Task: estimate the r2SCAN with HSE06 band edges result for O on N's site in β-SrCN2 in R-3m.
Answer: number of singly occupied orbitals in the +1 charge state 0.00, number of singly occupied orbitals in the 0 charge state 1 and number of singly occupied orbitals in the -1 charge state 0.00

Q: What does r2SCAN give for Na2Cd2F7 in Cmmm?
A: The magnetic moment on the cadmium atom is 0.08 Bohr magnetons.

Q: What does PBEsol give for Ca2CdO3 in P-3m1 (on the lattice of Ca2MgO3) (remark: without LO-TO splitting)?
A: The top zone-centre optical mode is 549 cm^-1.

Task: estimate the r2SCAN result for Y4GaAl in C2/c.
Answer: magnetic moment per atom 0.32 μ_B/atom